Calculated properties

| crystal | symmetry | theory | remark | result |
|---|---|---|---|---|
| PtSbS | No. 198 | r²SCAN | - | heat capacity at constant pressure (T = 300 K) 72.3 J/(mol K); gravimetric heat capacity (T = 300 K) 0.207 J/(g K); molar electronic heat capacity C_e 0.9 J/(mol K) |
| La4Cu2In5 | No. 10 | r²SCAN | - | convex hull distance ΔE_hull 108 meV per atom; cohesive energy 3.68 eV atom⁻¹; total density of states (TDOS) at E_F 0.82 per eV per atom; unrenormalised electronic heat capacity coefficient 21.2 mJ/(mol K²); crystal density 6.98 g/cm3 |
| SrBON | No. 14 | r²SCAN | - | S_vib(50 K) 5.2 J/(mol K); S_vib(100 K) 19.2 J/(mol K); S_vib(200 K) 46.8 J/(mol K); S_vib(298 K) 69.2 J/(mol K); S_vib(600 K) 121.2 J/(mol K); S_vib(1000 K) 166.8 J/(mol K) |
| CaGeF6 | R-3 | r²SCAN | - | S_vib(50 K) 20.8 J/(mol K); S_vib(100 K) 58.4 J/(mol K); S_vib(200 K) 131.2 J/(mol K); S_vib(298 K) 189.6 J/(mol K); S_vib(600 K) 313.6 J/(mol K); S_vib(1000 K) 412.0 J/(mol K) |
| ZrFe2Sb | No. 194 | PBEsol+DMFT | not the ground state | γ_el 50.00 mJ/(mol K²) |
| Ag15InSn4 | No. 123 | r²SCAN | - | convex hull distance ΔE_hull 40 meV per atom; cohesive energy 2.90 eV atom⁻¹; total density of states (TDOS) at E_F 0.31 per eV per atom; unrenormalised electronic heat capacity coefficient 14.6 mJ/(mol K²); crystal density 9.77 g/cm3; DFT+SOC formation energy 0.029 eV atom⁻¹ |
| Zr3Fe4Ge4 | No. 71 | r²SCAN | - | convex hull distance ΔE_hull 36 meV per atom; cohesive energy 5.14 eV atom⁻¹; total density of states (TDOS) at E_F 0.49 per eV per atom; unrenormalised electronic heat capacity coefficient 12.6 mJ/(mol K²); crystal density 7.58 g/cm3 |
| Hf2Ni2Pt | No. 127 | r²SCAN | - | convex hull distance ΔE_hull 35 meV per atom; cohesive energy 6.30 eV atom⁻¹; total density of states (TDOS) at E_F 0.72 per eV per atom; unrenormalised electronic heat capacity coefficient 8.45 mJ/(mol K²); crystal density 14.47 g/cm3; DFT+SOC formation energy -0.756 eV atom⁻¹ |
| AgZn4Ga | C2/c | r²SCAN | - | convex hull distance ΔE_hull 103 meV per atom; cohesive energy 1.86 eV atom⁻¹; total density of states (TDOS) at E_F 0.25 per eV per atom; unrenormalised electronic heat capacity coefficient 3.54 mJ/(mol K²); crystal density 7.67 g/cm3 |
| amorphous Te0.45Ge0.28Se0.21Sn0.06 | - | r2SCAN+rVV10 | a learned potential made the glass | vibrational entropy at 300 K 5.48 k_B per atom; zero-point energy (ZPE) 21.9 meV per atom |
| Y3Pd2Zn7 | No. 166 | r²SCAN | - | convex hull distance ΔE_hull 69 meV per atom; cohesive energy 3.07 eV atom⁻¹; total density of states (TDOS) at E_F 0.55 per eV per atom; unrenormalised electronic heat capacity coefficient 15.6 mJ/(mol K²); crystal density 7.26 g/cm3 |
| Co3PtNi3 | No. 176 | PBEsol+DMFT | - | γ_el 127.75 mJ/(mol K²) |
| CaCuRuGe2 | No. 119 | PBEsol+DMFT | - | γ_el 7.605 mJ/(mol K²) |
| PtNiTe4 | No. 12 | PBEsol+DMFT | - | γ_el 7.182 mJ/(mol K²) |
| Ni2PtAl3 | No. 164 | r²SCAN | - | convex hull distance ΔE_hull 33 meV per atom; cohesive energy 5.08 eV atom⁻¹; total density of states (TDOS) at E_F 0.38 per eV per atom; unrenormalised electronic heat capacity coefficient 5.34 mJ/(mol K²); crystal density 8.57 g/cm3; DFT+SOC formation energy -0.779 eV atom⁻¹ |
| Mg2In6Bi | No. 12 | r²SCAN | - | cohesive energy 2.26 eV atom⁻¹; total density of states (TDOS) at E_F 0.43 per eV per atom; unrenormalised electronic heat capacity coefficient 9.09 mJ/(mol K²); crystal density 6.82 g/cm3; DFT+SOC formation energy -0.026 eV atom⁻¹ |